Simulation summary

[SevenNet-0 (machine-learned potential)] Mg2Ni3As [R-3m]: conventional cell volume (hexagonal axes, 18 atoms) = 248.6 Å³, volume per atom = 13.81 Å³
[SevenNet-l3i5 (machine-learned potential)] RbKTl2Cu4Te4 [C2/m]: unit cell volume = 710.8 Å³, number of formula units Z = 2
[PET-OMat-S (machine-learned potential)] Ag2Ga4As2SeS3 [C2]: cell volume = 561.6 Å³, number of atoms in the cell = 24
[r2SCAN meta-GGA] Mn6MoTi5 [Immm]: volume of the conventional unit cell (24 atoms) = 320.4 Å³, volume per atom = 13.35 Å³
[r2SCAN meta-GGA] ordered PbSi0.25Ge0.75 [R3m]: unit cell volume (hexagonal axes, 24 atoms) = 723.1 Å³
[DFT-LDA] ZrSi2O6 [C2]: cell volume V = 240.8 Å³, number of atoms in the cell = 18
[DFT (PBEsol)] AgLi3Cl4 [Pm-3m]: volume of the unit cell = 144.1 Å³, number of atoms in the cell = 8
[r2SCAN meta-GGA] GaNiTa [P-6m2]: unit-cell volume (3 atoms) = 42.37 Å³
[PET-OMat-S (machine-learned potential)] Zr3HfO8 [Amm2]: cell volume = 275.5 Å³, number of formula units Z = 2
[DFT (PBEsol)] Ag4V [C2/m]: cell volume (10 atoms) = 162.8 Å³
[r2SCAN meta-GGA] Al9WNbAg [Fmm2]: unit-cell volume = 753.7 Å³, number of formula units Z = 4
[DFT-LDA] SnTiCa2O6 [P4/mmm]: unit-cell volume (Z = 1) = 118.6 Å³
[PET-OMAD-S (machine-learned potential)] Y3Ca [P-6m2]: cell volume = 131.6 Å³, number of formula units Z = 1, volume per atom = 32.90 Å³
[SevenNet-0 (machine-learned potential)] In4PdNi2 [R-3m]: unit cell volume (hexagonal axes) = 409.1 Å³, number of formula units Z = 3, volume per atom = 19.48 Å³
[DFT (PBEsol)] Ag2RhF8 [C2/m]: cell volume (Z = 2) = 313.1 Å³
[DFT (PBE)] WN [P63/mmc]: unit cell volume = 40.87 Å³, number of formula units Z = 2